First-principles data

When Ti4CN (P2/m) is calculated with DFT (r2SCAN), the CIE 1976 lightness is 73, the CIELAB a* is 1, the b* coordinate in CIELAB colour space is 5 and the CIELAB chroma is 5. We ran DFT (r2SCAN) on La3Al4Sn2 (C2/m) and found that its CIE 1976 lightness is 74, its CIELAB a* is 3, its b* coordinate in CIELAB colour space is 1 and its CIELAB chroma is 4. When CrMnCo2 (I4/mmm) is calculated with DFT (r2SCAN), the CIE 1976 lightness is 82, the CIELAB a* is 0.00, the b* coordinate in CIELAB colour space is -2 and the CIELAB chroma is 2. We ran DFT (r2SCAN) on Au8GaSb2 (C2/m) and found that its CIE 1976 lightness is 86, its CIELAB a* is 0.00, its b* coordinate in CIELAB colour space is 4 and its CIELAB chroma is 4. When Sr2In (Pnma) is calculated with DFT (r2SCAN), the CIE 1976 lightness is 80, the CIELAB a* is -6, the b* coordinate in CIELAB colour space is 7 and the CIELAB chroma is 9. We ran DFT (r2SCAN) on Rh2AuGa2 (P4/mbm) and found that its CIE 1976 lightness is 76, its CIELAB a* is 3, its b* coordinate in CIELAB colour space is 12 and its CIELAB chroma is 12. When La4ZrN5 (I4) is calculated with DFT (r2SCAN), the CIE 1976 lightness is 55, the CIELAB a* is -1, the b* coordinate in CIELAB colour space is -4 and the CIELAB chroma is 4. We ran DFT (r2SCAN) on Sr5ZnIn4 (P4/mmm) and found that its CIE 1976 lightness is 81, its CIELAB a* is 1, its b* coordinate in CIELAB colour space is 0.00 and its CIELAB chroma is 1. When CaAu6Sb2 (C2/m) is calculated with DFT (r2SCAN), the CIE 1976 lightness is 81, the CIELAB a* is 1, the b* coordinate in CIELAB colour space is 4 and the CIELAB chroma is 4. When MgZr4Co5 (P4/mmm) is calculated with DFT (r2SCAN), the CIE 1976 lightness is 75, the CIELAB a* is 0.00, the b* coordinate in CIELAB colour space is -1 and the CIELAB chroma is 1. We ran DFT (r2SCAN) on CaGa6 (P4/mmm) and found that its CIE 1976 lightness is 84, its CIELAB a* is 1, its b* coordinate in CIELAB colour space is 1 and its CIELAB chroma is 1. When PrRh3C (Pm-3m) is calculated with DFT (r2SCAN), the CIE 1976 lightness is 78, the CIELAB a* is -6, the b* coordinate in CIELAB colour space is 3 and the CIELAB chroma is 7.